- AgAlSeS (Cc), electrons: r2SCAN with spin–orbit coupling thermopower at 300 K for a doping level of 1e+18 cm⁻³ -291 uV/K, thermopower at 300 K for a doping level of 1e+19 cm⁻³ -119 uV/K, thermopower at 300 K for a doping level of 1e+20 cm⁻³ -31 uV/K
- lithium orthotitanate (Cmcm, no. 63), p-type carriers: HSE06 with spin–orbit coupling thermopower at 300 K for a doping level of 1e+18 cm⁻³ 740 uV/K, thermopower at 300 K for a doping level of 1e+19 cm⁻³ 543 uV/K, thermopower at 300 K for a doping level of 1e+20 cm⁻³ 351 uV/K, thermopower at 300 K for a doping level of 1e+21 cm⁻³ 182 uV/K
- BaAg2SiSe2S2 (C2, no. 5), p-type carriers: r2SCAN with spin–orbit coupling thermopower at 300 K for a doping level of 1e+18 cm⁻³ 386 uV/K, thermopower at 300 K for a doping level of 1e+19 cm⁻³ 198 uV/K, thermopower at 300 K for a doping level of 1e+20 cm⁻³ 62 uV/K
- MgAs2 (I4122, no. 98), negative charge carriers (e⁻): r2SCAN with spin–orbit coupling thermopower at 300 K for a doping level of 1e+18 cm⁻³ -270 uV/K, thermopower at 300 K for a doping level of 1e+19 cm⁻³ -106 uV/K, thermopower at 300 K for a doping level of 1e+20 cm⁻³ -78 uV/K
- wurtzite magnesium telluride, p-type carriers: r2SCAN with spin–orbit coupling thermopower at 300 K for a doping level of 1e+18 cm⁻³ 557 uV/K, thermopower at 300 K for a doping level of 1e+19 cm⁻³ 360 uV/K, thermopower at 300 K for a doping level of 1e+20 cm⁻³ 174 uV/K, thermopower at 300 K for a doping level of 1e+21 cm⁻³ 50 uV/K
- niobium dioxide (I41/a, no. 88), p-type carriers: HSE06 with spin–orbit coupling thermopower at 300 K for a doping level of 1e+18 cm⁻³ 740 uV/K, thermopower at 300 K for a doping level of 1e+19 cm⁻³ 542 uV/K, thermopower at 300 K for a doping level of 1e+20 cm⁻³ 343 uV/K, thermopower at 300 K for a doping level of 1e+21 cm⁻³ 142 uV/K
- Cu2InGaTe2Se2 (C2, no. 5), negative charge carriers (e⁻): HSE06 with spin–orbit coupling thermopower at 300 K for a doping level of 1e+18 cm⁻³ -207 uV/K, thermopower at 300 K for a doping level of 1e+19 cm⁻³ -66 uV/K, thermopower at 300 K for a doping level of 1e+20 cm⁻³ -37 uV/K
- LiYbAlF6 (P-31c, no. 163), p-type carriers: r2SCAN with spin–orbit coupling (remark: The undoped crystal's own electrons and holes change the coefficient by 10 μV/K or more up to 10²¹ per cm³ at 300 K, up to 10²¹ at 600 K and up to 10²¹ at 900 K, and the second set's often at heavier doping and lower temperature too. Those values, of which some even have their sign reversed, hang on the overlap, and on giving electrons and holes the same relaxation time. r2SCAN can close a real gap; The holes are so heavy that they may hop rather than move in bands, which the calculation assumes) thermopower at 300 K for a doping level of 1e+18 cm⁻³ -37 uV/K, thermopower at 300 K for a doping level of 1e+19 cm⁻³ -37 uV/K, thermopower at 300 K for a doping level of 1e+20 cm⁻³ -38 uV/K, thermopower at 300 K for a doping level of 1e+21 cm⁻³ -51 uV/K
- InGa3N4 (P-43m), holes: r2SCAN with spin–orbit coupling thermopower at 300 K for a doping level of 1e+18 cm⁻³ 665 uV/K, thermopower at 300 K for a doping level of 1e+19 cm⁻³ 467 uV/K, thermopower at 300 K for a doping level of 1e+20 cm⁻³ 272 uV/K, thermopower at 300 K for a doping level of 1e+21 cm⁻³ 98 uV/K
- GeAs2Te4 (R-3m, no. 166), p-type carriers: r2SCAN with spin–orbit coupling (remark: The undoped crystal's own electrons and holes change the coefficient by 10 μV/K or more up to 10¹⁸ per cm³ at 300 K, up to 10¹⁹ at 600 K and up to 10²⁰ at 900 K, and the second set's often at heavier doping and lower temperature too. Those values, of which some even have their sign reversed, hang on the gap, and on giving electrons and holes the same relaxation time. r2SCAN usually makes a gap too narrow. HSE06 gives these bands a gap of 0.31 eV) thermopower at 300 K for a doping level of 1e+19 cm⁻³ 213 uV/K, thermopower at 300 K for a doping level of 1e+20 cm⁻³ 108 uV/K, thermopower at 300 K for a doping level of 1e+21 cm⁻³ 41 uV/K
- LaY2TaO7 (Cmcm, no. 63), negative charge carriers (e⁻): r2SCAN with spin–orbit coupling thermopower at 300 K for a doping level of 1e+18 cm⁻³ -620 uV/K, thermopower at 300 K for a doping level of 1e+19 cm⁻³ -423 uV/K, thermopower at 300 K for a doping level of 1e+20 cm⁻³ -236 uV/K, thermopower at 300 K for a doping level of 1e+21 cm⁻³ -71 uV/K